L12 CuNi3 by r²SCAN => vibrational entropy S_vib at T = 50 K 4.8 J/(mol K), vibrational entropy S_vib at T = 100 K 27.2 J/(mol K), vibrational entropy S_vib at T = 200 K 75.2 J/(mol K), vibrational entropy S_vib at T = 298 K 110.0 J/(mol K), vibrational entropy S_vib at T = 600 K 176.8 J/(mol K), vibrational entropy S_vib at T = 1000 K 227.2 J/(mol K)
Y2WO6 (yttrium oxytungstate) (P42/mnm, #136) by r²SCAN => vibrational entropy S_vib at T = 50 K 13.5 J/(mol K), vibrational entropy S_vib at T = 100 K 47.7 J/(mol K), vibrational entropy S_vib at T = 200 K 121.5 J/(mol K), vibrational entropy S_vib at T = 298 K 184.5 J/(mol K), vibrational entropy S_vib at T = 600 K 320.4 J/(mol K), vibrational entropy S_vib at T = 1000 K 430.2 J/(mol K); vs observed: Y2WO6 (P2/c): standard entropy 155 J/(mol K)
strontium aluminum arsenide Sr3AlAs3 (Cmce, #64) by r²SCAN+rVV10 => vibrational entropy S_vib at T = 50 K 34.3 J/(mol K), vibrational entropy S_vib at T = 100 K 100.8 J/(mol K), vibrational entropy S_vib at T = 200 K 199.5 J/(mol K), vibrational entropy S_vib at T = 298 K 263.9 J/(mol K), vibrational entropy S_vib at T = 600 K 382.2 J/(mol K), vibrational entropy S_vib at T = 1000 K 471.1 J/(mol K)
SnSiO3 (R-3) by r²SCAN+rVV10 => vibrational entropy S_vib at T = 50 K 6.0 J/(mol K), vibrational entropy S_vib at T = 100 K 19.5 J/(mol K), vibrational entropy S_vib at T = 200 K 49.5 J/(mol K), vibrational entropy S_vib at T = 298 K 78.0 J/(mol K), vibrational entropy S_vib at T = 600 K 147.0 J/(mol K), vibrational entropy S_vib at T = 1000 K 206.0 J/(mol K)
Li3MnO4 (lithium hypomanganate) (Pmn21, #31) by r²SCAN+U => vibrational entropy S_vib at T = 50 K 4.8 J/(mol K), vibrational entropy S_vib at T = 100 K 23.2 J/(mol K), vibrational entropy S_vib at T = 200 K 74.4 J/(mol K), vibrational entropy S_vib at T = 298 K 124.0 J/(mol K), vibrational entropy S_vib at T = 600 K 238.4 J/(mol K), vibrational entropy S_vib at T = 1000 K 334.4 J/(mol K)
BiAgOTe (P4/nmm, #129) by r²SCAN => vibrational entropy S_vib at T = 50 K 34.8 J/(mol K), vibrational entropy S_vib at T = 100 K 76.8 J/(mol K), vibrational entropy S_vib at T = 200 K 133.2 J/(mol K), vibrational entropy S_vib at T = 298 K 169.6 J/(mol K), vibrational entropy S_vib at T = 600 K 237.6 J/(mol K), vibrational entropy S_vib at T = 1000 K 288.0 J/(mol K)
magnesium indium selenide Mg3In2Se6 (R3, #146) by r²SCAN+rVV10 => vibrational entropy S_vib at T = 50 K 64 J/(mol K), vibrational entropy S_vib at T = 100 K 156 J/(mol K), vibrational entropy S_vib at T = 200 K 301 J/(mol K), vibrational entropy S_vib at T = 298 K 400 J/(mol K), vibrational entropy S_vib at T = 600 K 585 J/(mol K), vibrational entropy S_vib at T = 1000 K 724 J/(mol K)
NiAs-type CrSb (P63/mmc) by r²SCAN => vibrational entropy S_vib at T = 50 K 6.6 J/(mol K), vibrational entropy S_vib at T = 100 K 22.6 J/(mol K), vibrational entropy S_vib at T = 200 K 49.6 J/(mol K), vibrational entropy S_vib at T = 298 K 67.8 J/(mol K), vibrational entropy S_vib at T = 600 K 101.6 J/(mol K), vibrational entropy S_vib at T = 1000 K 127.0 J/(mol K)